Calculated properties

## Mg5PtIn (P4/mmm)
r2SCAN results
volume of the unit cell: 146.7 Å³
number of formula units Z: 1

## UNi2 (Cmcm)
optPBE-vdW results
volume of the unit cell: 186.9 Å³
number of formula units Z: 4

## Hf2ZrTiSe8 (C2/m)
r2SCAN+rVV10 results
volume of the unit cell (24 atoms): 606.8 Å³
volume per atom: 25.29 Å³

## ZrTiPtS6 (P3m1)
HSE06+D3(BJ) results
volume of the unit cell: 170.8 Å³
number of atoms in the cell: 9